Calculated properties

Calculations on rhombohedral MoS₂ (0001) on a hexagonal CdSe (10-10) substrate with r2SCAN+rVV10 with HSE06 band edges yield a valence offset (film less substrate) of 0.39 eV and a conduction offset (film less substrate) of 0.34 eV.
With r2SCAN+rVV10 with HSE06 band edges, we obtain for orthorhombic AlInN₂ (100) [wurtzite (11-20)] on a CrVO4-type InVO₄ (011) substrate a valence offset (film less substrate) of 1.08 eV and a conduction offset (film less substrate) of -1.06 eV.
Calculations on monoclinic As₂Se₃ (010) on a cubic GeTe (100) substrate with r2SCAN+rVV10 with HSE06 band edges yield a valence offset (film less substrate) of -1.31 eV and a conduction offset (film less substrate) of 0.37 eV.
Calculations on TiO₂ (112) (I4₁/amd) on a hexagonal ZnO (11-20) substrate with r2SCAN+rVV10 with HSE06 band edges yield a valence offset (film less substrate) of -0.350 eV and a conduction offset (film less substrate) of 0.721 eV. In experiments on the interface of TiO2 with ZnO, the valence band offset is 0.06 eV (ZnO's edge is the higher, nanostructure, ZnO nanosheets on rutile TiO2 nanowires, XPS) and the conduction band offset is 0.1 eV (ZnO's edge is the higher, nanostructure, ZnO nanosheets on rutile TiO2 nanowires, XPS and optical gaps).
Calculations on orthorhombic Sb₂Se₃ (101) on a cubic CdF₂ (110) substrate with r2SCAN+rVV10 with HSE06 band edges yield a valence offset (film less substrate) of 3.37 eV and a conduction offset (film less substrate) of -0.52 eV.
Calculations on chalcopyrite MgGeP₂ (100) on a hexagonal K₃Sb (0001) substrate with r2SCAN+rVV10 with HSE06 band edges yield a valence offset (film less substrate) of -0.466 eV and a conduction offset (film less substrate) of 0.750 eV.
With r2SCAN+rVV10 with HSE06 band edges, we obtain for rhombohedral YOF (0001) on an orthorhombic SrGa₂Te₄ (010) substrate a valence offset (film less substrate) of -3.78 eV and a conduction offset (film less substrate) of 2.03 eV.
With r2SCAN+rVV10 with HSE06 band edges, we obtain for cubic CuBr (100) on a tetragonal InGaP₂ (001) [zincblende (100)] substrate, fit 4 (remark: not checked against measurements) a valence offset (film less substrate) of 0.26 eV and a conduction offset (film less substrate) of 0.67 eV.
Calculations on tetragonal MgF₂ (110) on a cubic LaAlO₃ (110) substrate with r2SCAN+rVV10 with HSE06 band edges yield a valence offset (film less substrate) of -3.05 eV and a conduction offset (film less substrate) of 1.72 eV.
Calculations on orthorhombic YF₃ (010) on an orthorhombic Ba₅Sb₄ (201) substrate with r2SCAN+rVV10 with HSE06 band edges yield a valence offset (film less substrate) of -6.94 eV and a conduction offset (film less substrate) of 2.66 eV.
With r2SCAN+rVV10 with HSE06 band edges, we obtain for orthorhombic SrNb₆O₁₆ (010) on a tetragonal SnO (001) substrate a valence offset (film less substrate) of -2.83 eV and a conduction offset (film less substrate) of 0.0715 eV.
With r2SCAN+rVV10 with HSE06 band edges, we obtain for orthorhombic Pb₃O₄ (110) on a zircon-type ZrSiO₄ (100) substrate a valence offset (film less substrate) of 2.00 eV and a conduction offset (film less substrate) of -2.75 eV.
With r2SCAN+rVV10 with HSE06 band edges, we obtain for B3 BeTe (100) on an orthorhombic Ag₂O₃ (010) substrate a valence offset (film less substrate) of 1.43 eV and a conduction offset (film less substrate) of 2.11 eV.
With r2SCAN+rVV10 with HSE06 band edges, we obtain for tetragonal Ba₂ZrO₄ (001) on a hexagonal YSF (10-10) substrate a valence offset (film less substrate) of 0.47 eV and a conduction offset (film less substrate) of 1.55 eV.
With r2SCAN+rVV10 with HSE06 band edges, we obtain for P-4m2 Ga2AsP(112) [zincblende (110)] on Pnma YScO3(100) a valence offset (film less substrate) of 3.14 eV and a conduction offset (film less substrate) of -1.40 eV.
With r2SCAN+rVV10 with HSE06 band edges, we obtain for Im-3 IrAs3(110) on Pnma LaYO3(100) a valence offset (film less substrate) of 3.20 eV and a conduction offset (film less substrate) of -2.43 eV.
With r2SCAN+rVV10 with HSE06 band edges, we obtain for tetragonal Si₃Ge (112) [diamond structure (110)] on a tetragonal ZnGeAs₂ (110) substrate (remark: not checked against measurements) a valence offset (film less substrate) of -0.10 eV and a conduction offset (film less substrate) of -0.29 eV.
Calculations on cubic NaCl (110) on an orthorhombic HfGeTe₄ (010) substrate with r2SCAN+rVV10 with HSE06 band edges yield a valence offset (film less substrate) of -3.02 eV and a conduction offset (film less substrate) of 3.02 eV.
With r2SCAN+rVV10 with HSE06 band edges, we obtain for R-3m Bi2Te2Se(0001) on F-43m CdSe(111)A a valence offset (film less substrate) of -0.259 eV and a conduction offset (film less substrate) of -1.35 eV.
Calculations on P-43m Cu3TaS4(110) on F-43m BP(110) with r2SCAN+rVV10 with HSE06 band edges yield a valence offset (film less substrate) of -0.50 eV and a conduction offset (film less substrate) of 0.39 eV.
Calculations on hexagonal TlInS₂ (0001) on a hexagonal BN (0001) substrate with r2SCAN+rVV10 with HSE06 band edges yield a valence offset (film less substrate) of 2.56 eV and a conduction offset (film less substrate) of -2.18 eV.
Calculations on monoclinic BiSe₂ (100) on a tetragonal BaTiO₃ (100) substrate with r2SCAN+rVV10 with HSE06 band edges yield a valence offset (film less substrate) of 2.35 eV.
With r2SCAN+rVV10 with HSE06 band edges, we obtain for orthorhombic CaZrO₃ (100) on a tetragonal CuGaSe₂ (110) substrate a valence offset (film less substrate) of -3.08 eV and a conduction offset (film less substrate) of 1.19 eV.
Calculations on α-GaGeTe (0001) on a triclinic Bi₄O₇ (010) substrate with r2SCAN+rVV10 with HSE06 band edges yield a valence offset (film less substrate) of 0.416 eV and a conduction offset (film less substrate) of -0.871 eV.